Computed values

AgPbBrCl2 (P21/m) by r²SCAN+rVV10 => hull distance 52 meV atom⁻¹, cohesive energy E_c 3.08 eV per atom, theoretical density 5.84 g/cm³, DFT+SOC formation energy -0.937 eV per atom